Simulation summary

Ba6PtS5 (C2/m) was studied in r2SCAN+rVV10, where its effective mass of conduction electrons along a direction inclined 13° to the reciprocal lattice vector a* equals 1.3 mₑ, its electron effective mass along a direction 13° from [001] equals 2.0 mₑ and its effective mass of electrons along the crystallographic b axis equals 3.1 mₑ.